Calculated properties

rhombohedral Pd₂ScZn₂ [#166] was studied in r2SCAN, where its formation energy relative to the convex hull equals 49 meV/atom, its cohesive energy of the solid equals 3.67 eV per atom, its total density of states (TDOS) at E_F equals 0.38 per eV per atom, its band-structure Sommerfeld coefficient γ_band equals 4.45 mJ/(mol K²) and its calculated density equals 8.31 g/cm³. Rh4AuZn5 [P4/mmm] was studied in r2SCAN, where its formation energy relative to the convex hull equals 21 meV/atom, its cohesive energy of the solid equals 3.68 eV per atom, its total density of states (TDOS) at E_F equals 0.34 per eV per atom, its band-structure Sommerfeld coefficient γ_band equals 8.0 mJ/(mol K²), its calculated density equals 11.32 g/cm³ and its formation energy with SOC equals -0.421 eV per atom. Within r2SCAN, orthorhombic Ge₃Rh₂Sc₃ [#63] is found to have a formation energy relative to the convex hull of 30 meV/atom, a cohesive energy of the solid of 5.31 eV per atom, a total density of states (TDOS) at E_F of 0.46 per eV per atom, a band-structure Sommerfeld coefficient γ_band of 8.64 mJ/(mol K²) and a calculated density of 6.61 g/cm³. BaSr7CoFe7O24 [R3m] was studied in r2SCAN+U, where its formation energy relative to the convex hull equals 23 meV/atom, its total density of states (TDOS) at E_F equals 0.12 per eV per atom, its band-structure Sommerfeld coefficient γ_band equals 11.6 mJ/(mol K²) and its calculated density equals 5.72 g/cm³. monoclinic Ba₄Ga₃Zn₂ [#12] was studied in r2SCAN, where its formation energy relative to the convex hull equals 85 meV/atom, its cohesive energy of the solid equals 2.50 eV per atom, its total density of states (TDOS) at E_F equals 0.68 per eV per atom, its band-structure Sommerfeld coefficient γ_band equals 14.49 mJ/(mol K²) and its calculated density equals 5.24 g/cm³. Within r2SCAN+rVV10, monoclinic AcCCl [#12] is found to have a formation energy relative to the convex hull of 20 meV/atom, a cohesive energy of the solid of 5.77 eV per atom, a total density of states (TDOS) at E_F of 0.36 per eV per atom, a band-structure Sommerfeld coefficient γ_band of 2.55 mJ/(mol K²), a calculated density of 6.12 g/cm³ and a formation energy with SOC of -1.474 eV per atom. tetragonal AgPd₁₄Sn [#123] was studied in r2SCAN, where its formation energy relative to the convex hull equals 6 meV/atom, its cohesive energy of the solid equals 4.11 eV per atom, its total density of states (TDOS) at E_F equals 1.24 per eV per atom, its band-structure Sommerfeld coefficient γ_band equals 46.9 mJ/(mol K²), its calculated density equals 11.64 g/cm³ and its formation energy with SOC equals -0.140 eV per atom. hexagonal In₃IrSi₂Y₃ [#189] was studied in r2SCAN, where its formation energy relative to the convex hull equals 59 meV/atom, its cohesive energy of the solid equals 4.77 eV per atom, its total density of states (TDOS) at E_F equals 0.22 per eV per atom, its band-structure Sommerfeld coefficient γ_band equals 4.77 mJ/(mol K²), its calculated density equals 7.35 g/cm³ and its formation energy with SOC equals -0.765 eV per atom. hexagonal Co₃GaY₂ [#194] was studied in r2SCAN, where its formation energy relative to the convex hull equals 70 meV/atom, its cohesive energy of the solid equals 4.48 eV per atom, its total density of states (TDOS) at E_F equals 0.47 per eV per atom, its band-structure Sommerfeld coefficient γ_band equals 6.60 mJ/(mol K²) and its calculated density equals 7.08 g/cm³. tetragonal B₂CYb [#135] was studied in r2SCAN, where its formation energy relative to the convex hull equals 13 meV/atom, its cohesive energy of the solid equals 6.04 eV per atom, its total density of states (TDOS) at E_F equals 0.40 per eV per atom, its band-structure Sommerfeld coefficient γ_band equals 3.76 mJ/(mol K²), its calculated density equals 8.20 g/cm³ and its formation energy with SOC equals -0.551 eV per atom. ScHf3Te8 [R-3m] was studied in r2SCAN+rVV10, where its formation energy relative to the convex hull equals 23 meV/atom, its cohesive energy of the solid equals 4.71 eV per atom, its total density of states (TDOS) at E_F equals 0.22 per eV per atom, its band-structure Sommerfeld coefficient γ_band equals 6.1 mJ/(mol K²), its calculated density equals 7.04 g/cm³ and its formation energy with SOC equals -1.018 eV per atom. Within r2SCAN, cubic Dy₃S₄ [#220] is found to have a formation energy relative to the convex hull of 98 meV/atom, a total density of states (TDOS) at E_F of 0.60 per eV per atom, a band-structure Sommerfeld coefficient γ_band of 9.87 mJ/(mol K²) and a calculated density of 7.19 g/cm³. Within r2SCAN, hexagonal C₂GaSnV₄ [#187] is found to have a formation energy relative to the convex hull of 46 meV/atom, a cohesive energy of the solid of 5.46 eV per atom, a total density of states (TDOS) at E_F of 0.59 per eV per atom, a band-structure Sommerfeld coefficient γ_band of 11.12 mJ/(mol K²), a calculated density of 6.88 g/cm³ and a formation energy with SOC of -0.462 eV per atom. Within r2SCAN, hexagonal AlCaLa [#194] is found to have a formation energy relative to the convex hull of 0.0 meV/atom, a cohesive energy of the solid of 3.53 eV per atom, a total density of states (TDOS) at E_F of 0.19 per eV per atom, a band-structure Sommerfeld coefficient γ_band of 1.32 mJ/(mol K²) and a calculated density of 3.77 g/cm³. Within r2SCAN+U, Fr2PuO5 [P4/mmm] is found to have a formation energy relative to the convex hull of 89 meV/atom, a total density of states (TDOS) at E_F of 0.48 per eV per atom, a band-structure Sommerfeld coefficient γ_band of 9.04 mJ/(mol K²), a calculated density of 6.32 g/cm³ and a D(E_F) with spin-orbit interaction of 0.31 per eV per atom. orthorhombic Cr₂GeV [#40] was studied in r2SCAN, where its formation energy relative to the convex hull equals 39 meV/atom, its cohesive energy of the solid equals 4.02 eV per atom, its total density of states (TDOS) at E_F equals 0.52 per eV per atom, its band-structure Sommerfeld coefficient γ_band equals 4.92 mJ/(mol K²) and its calculated density equals 7.49 g/cm³.